At the r2SCAN meta-GGA level, Au5IrSc6 in No. 65 shows a cell volume V (24 atoms) of 453.8 Å³. According to PET-OMAD-S (machine-learned potential), Re2GaC in C2/m has a cell volume V (16 atoms) of 197.3 Å³ and a volume per atom of 12.33 Å³. At the r2SCAN+U level, ferrosilite (iron(II) metasilicate) in No. 61 shows a cell volume V of 883.2 Å³ and a number of formula units Z of 16. According to r2SCAN meta-GGA, CaP3Rh4 in No. 123 has a cell volume V (8 atoms) of 119.7 Å³ and a volume per atom of 14.96 Å³. At the PET-OMAD-S+D3(BJ) (machine-learned potential) level, Cu4Ge2Hg2S5Te3 in No. 6 shows a cell volume V of 347.1 Å³, a number of formula units Z of 1 and a volume per atom of 21.69 Å³. According to HSE06 hybrid DFT, MoTa5 in No. 123 has a cell volume V (6 atoms) of 105.7 Å³. According to MACE-MPA-0 (machine-learned potential), BrCl5Cs2Ru in No. 107 has a cell volume V of 619.3 Å³ and a number of formula units Z of 2. At the SevenNet-0 (machine-learned potential) level, Ge2NiPdPt2Si2 in No. 6 shows a cell volume V (Z = 1) of 122.6 Å³. At the r2SCAN meta-GGA level, CuGa2PtTi2 in No. 187 shows a cell volume V of 88.98 Å³ and a number of atoms in the cell of 6. At the MACE-MPA-0 (machine-learned potential) level, zinc-blende hafnium(IV) carbide shows a cell volume V of 128.0 Å³, a number of atoms in the cell of 8 and a volume per atom of 15.99 Å³. According to PET-OMat-S+D3(BJ) (machine-learned potential), Cd3SeS2 in Cmc21 has a cell volume V (24 atoms) of 631.9 Å³. According to HSE06 hybrid DFT, Ag2GeS2Se in Cmc21 has a cell volume V of 572.6 Å³ and a number of atoms in the cell of 24. According to r2SCAN+U, dicesium uranium hexachloride (Cs2UCl6) in No. 164 has a cell volume V of 301.1 Å³ and a number of formula units Z of 1. According to GGA-PBEsol, As2Na5Rb in No. 71 has a cell volume V of 500.9 Å³ and a number of formula units Z of 2. At the MACE-MPA-0 (machine-learned potential) level, BaS3Sn in No. 167 shows a cell volume V (hexagonal axes) of 775.8 Å³, a number of formula units Z of 6 and a volume per atom of 25.86 Å³. At the r2SCAN meta-GGA level, BeSb2Si in No. 122 shows a cell volume V (16 atoms) of 395.0 Å³.